Calculated properties

ordered Hf0.75Zr0.25S1.25Te0.75 [No. 156] by optB88-vdW -> conventional cell volume (12 atoms) 308.0 Å³